Simulation summary

Compound & Symmetry & Method & Result \\
\hline
ScTi4B6C2 & R-3m & DFT (r2SCAN) & ρ$_{ph}$(300 K) along the best-conducting direction (r2SCAN) 9.75 uOhm cm; resistivity anisotropy ρ$_{max}$/ρ$_{min}$ (r2SCAN) 1.11; electrical resistivity due to phonon scattering at 77 K, calculated with Ziman's formula and the r2SCAN functional 0.24 uOhm cm; temperature coefficient of resistivity (TCR) due to electron-phonon scattering at room temperature, calculated with r2SCAN 0.559 % per K; Drude transport lifetime τ$_{tr}$ at room temperature 36.6 fs; r2SCAN plasma frequency 3.64 eV \\
HoPtGe & Pnma & DFT (r2SCAN) & ρ$_{ph}$(300 K) along the best-conducting direction (r2SCAN) 23.74 uOhm cm \\